First-principles data

Task: estimate the PET-OMat-S+D3(BJ) (machine-learned potential) result for MoSiGe (space group P3212).
Answer: volume of the conventional unit cell 125.6 Å³ and number of formula units Z 3

Q: What does r2SCAN+D3(BJ) give for SrN3Cl (space group P21/m)?
A: The cell volume V is 167.2 Å³ and the number of atoms in the cell is 10.

Task: estimate the r2SCAN meta-GGA result for hexagonal scandium nickel phosphide ScNiP (space group P6̄2m).
Answer: unit cell volume 124.8 Å³ and number of formula units Z 3

Q: What does DFT-LDA give for tetragonal copper thallium telluride CuTlTe₂ (space group I4̄2d)?
A: The volume of the unit cell (16 atoms) is 486.4 Å³.